ordered Ba0.5Ca0.5S (R-3m) | DFT-HSE06 | volume of the conventional unit cell (hexagonal axes): 333.3 Å³ | number of atoms in the cell: 12
Cr2Te3 (R-3) | DFT-PBE | volume of the conventional unit cell (hexagonal axes): 759.3 Å³ | number of formula units Z: 6
AlC4Cs2InO12 (P-1) | DFT-r2SCAN | volume of the conventional unit cell: 283.7 Å³ | number of formula units Z: 1 | volume per atom: 14.19 Å³
zinc-blende gallium arsenide (F-43m) | HSEsol | volume of the conventional unit cell (Z = 4): 178.3 Å³
AgC2Nb4Sn (P-6m2) | r2SCAN+D3(BJ) | volume of the conventional unit cell (8 atoms): 122.4 Å³ | volume per atom: 15.30 Å³
Br8PbSn3 (R-3m) | r2SCAN+rVV10 | volume of the conventional unit cell (hexagonal axes, 36 atoms): 1232 Å³
MgSb2Si (P4/mmm) | DFT-PBEsol | volume of the conventional unit cell: 88.14 Å³ | number of atoms in the cell: 4
AuMgP (P63/mmc) | BLYP | volume of the conventional unit cell (6 atoms): 120.0 Å³ | volume per atom: 20.00 Å³